Compound  Space group  Method  Remark  Result
K<sub>2</sub>LiPuCl<sub>6</sub>  P2<sub>1</sub>/c, No. 14  r2SCAN+rVV10  -  formation energy relative to the convex hull 42 meV/atom; cohesive energy per atom 3.85 eV/atom; density 3.39 g/cc; formation energy with SOC -2.339 eV/atom
CaFe<sub>5</sub>O<sub>7</sub>  Cmcm, No. 63  r2SCAN+U  -  formation energy relative to the convex hull 25 meV/atom; density 5.13 g/cc
RbCo(SeO<sub>4</sub>)<sub>2</sub>  P-1, No. 2  r2SCAN+U  -  formation energy relative to the convex hull 13 meV/atom; density 3.89 g/cc
BaPdIO6  C2  DFT (r2SCAN)  -  formation energy relative to the convex hull 20 meV/atom; cohesive energy per atom 3.82 eV/atom; density 5.49 g/cc; formation energy with SOC -1.100 eV/atom
Li5FeF8  Cmmm  r2SCAN+U  -  formation energy relative to the convex hull 47 meV/atom; density 2.91 g/cc
NaCdCrCl6  P-31c  r2SCAN+U+rVV10  -  formation energy relative to the convex hull 12 meV/atom; density 3.15 g/cc
Ba3CePu2O9  P-3m1  r2SCAN+U  -  formation energy relative to the convex hull 43 meV/atom; density 7.56 g/cc
C<sub>4</sub>H<sub>10</sub>SeSn  P2<sub>1</sub>/c, No. 14  r2SCAN+rVV10  -  formation energy relative to the convex hull 240 meV/atom; cohesive energy per atom 3.79 eV/atom; density 2.51 g/cc; formation energy with SOC -0.021 eV/atom
NaMnVCl6  P-31c  r2SCAN+U  -  formation energy relative to the convex hull 0.0 meV/atom; density 2.66 g/cc
Y3Mn2Sb3O14  R-3m  r2SCAN+U  -  formation energy relative to the convex hull 0.0 meV/atom; density 5.88 g/cc; formation energy with SOC -2.614 eV/atom
Li3PaGe2Se6  C2/m  DFT (r2SCAN)  -  formation energy relative to the convex hull 32 meV/atom; cohesive energy per atom 3.90 eV/atom; density 5.38 g/cc; formation energy with SOC -1.068 eV/atom
RbPdCr2O8  P-3  DFT (r2SCAN)  -  formation energy relative to the convex hull 20 meV/atom; cohesive energy per atom 4.47 eV/atom; density 3.87 g/cc
BaMg<sub>30</sub>MnO<sub>32</sub>  P4/mmm, No. 123  r2SCAN+U  -  formation energy relative to the convex hull 90 meV/atom; density 3.79 g/cc
Rb<sub>3</sub>U<sub>4</sub>O<sub>12</sub>  R-3m, No. 166  r2SCAN+U  -  formation energy relative to the convex hull 24 meV/atom; density 7.34 g/cc
Li<sub>2</sub>VI<sub>4</sub>  Cmmm, No. 65  r2SCAN+U+rVV10  -  formation energy relative to the convex hull 3 meV/atom; density 4.62 g/cc; formation energy with SOC -1.092 eV/atom
TlH<sub>2</sub>I<sub>3</sub>  C2/c, No. 15  r2SCAN+rVV10  -  formation energy relative to the convex hull 61 meV/atom; cohesive energy per atom 2.09 eV/atom; density 5.24 g/cc; formation energy with SOC -0.157 eV/atom
CaSnI  R-3m, No. 166  r2SCAN+rVV10  -  formation energy relative to the convex hull 41 meV/atom; cohesive energy per atom 3.54 eV/atom; density 4.51 g/cc; formation energy with SOC -1.158 eV/atom
Li<sub>2</sub>Sb(CO<sub>3</sub>)(PO<sub>4</sub>)  P2<sub>1</sub>/m, No. 11  DFT (r2SCAN)  -  formation energy relative to the convex hull 41 meV/atom; cohesive energy per atom 5.03 eV/atom; density 3.10 g/cc; formation energy with SOC -1.980 eV/atom
CaLa<sub>2</sub>O<sub>4</sub>  Pnma, No. 62  DFT (r2SCAN)  -  formation energy relative to the convex hull 131 meV/atom; cohesive energy per atom 6.46 eV/atom; density 5.71 g/cc
C<sub>11</sub>H<sub>11</sub>ClFeSi  Cc, No. 9  r2SCAN+rVV10  -  formation energy relative to the convex hull 192 meV/atom; cohesive energy per atom 4.91 eV/atom; density 1.70 g/cc
C<sub>4</sub>HN<sub>5</sub>  P2<sub>1</sub>/c, No. 14  r2SCAN+rVV10  -  formation energy relative to the convex hull 453 meV/atom; cohesive energy per atom 5.34 eV/atom; density 1.64 g/cc
NaTb(SO<sub>4</sub>)<sub>2</sub>·H<sub>2</sub>O  P3<sub>1</sub>21, No. 152  DFT (r2SCAN)  4f levels left out  formation energy relative to the convex hull 0.0 meV/atom; density 3.79 g/cc
ordered Cs<sub>0.5</sub>Rb<sub>0.5</sub>HgCl<sub>3</sub>  C2/c, No. 15  r2SCAN+rVV10  -  formation energy relative to the convex hull 81 meV/atom; cohesive energy per atom 2.50 eV/atom; density 3.64 g/cc; formation energy with SOC -1.404 eV/atom
C<sub>6</sub>H<sub>13</sub>O<sub>3</sub>PSe  Cc, No. 9  r2SCAN+rVV10  -  formation energy relative to the convex hull 116 meV/atom; cohesive energy per atom 4.26 eV/atom; density 1.72 g/cc
Ag<sub>10</sub>Si<sub>4</sub>O<sub>13</sub>  P-1, No. 2  DFT (r2SCAN)  -  formation energy relative to the convex hull 23 meV/atom; cohesive energy per atom 4.53 eV/atom; density 6.32 g/cc
CsCdRuCl<sub>6</sub>  C2, No. 5  r2SCAN+rVV10  -  formation energy relative to the convex hull 56 meV/atom; cohesive energy per atom 3.21 eV/atom; density 3.32 g/cc
K2HfSb2O6  P-3m1  r2SCAN+rVV10  -  formation energy relative to the convex hull 46 meV/atom; cohesive energy per atom 5.08 eV/atom; density 4.84 g/cc; formation energy with SOC -2.235 eV/atom
TlBaPSe<sub>4</sub>  P2<sub>1</sub>/m, No. 11  r2SCAN+rVV10  -  formation energy relative to the convex hull 9 meV/atom; cohesive energy per atom 3.67 eV/atom; density 5.52 g/cc; formation energy with SOC -0.942 eV/atom
C16H20N2O6  P-1  r2SCAN+rVV10  -  formation energy relative to the convex hull 234 meV/atom; cohesive energy per atom 4.76 eV/atom; density 1.44 g/cc
RbLiHfS<sub>3</sub>  Cmcm, No. 63  DFT (r2SCAN)  -  formation energy relative to the convex hull 6 meV/atom; cohesive energy per atom 4.66 eV/atom; density 4.45 g/cc; formation energy with SOC -1.728 eV/atom
KCrGeS<sub>3</sub>  P2<sub>1</sub>/m, No. 11  DFT (r2SCAN)  -  formation energy relative to the convex hull 41 meV/atom; cohesive energy per atom 3.81 eV/atom; density 3.15 g/cc
Ag2HgNpO6  P-1  DFT (r2SCAN)  -  formation energy relative to the convex hull 58 meV/atom; cohesive energy per atom 4.04 eV/atom; density 7.93 g/cc; formation energy with SOC -1.317 eV/atom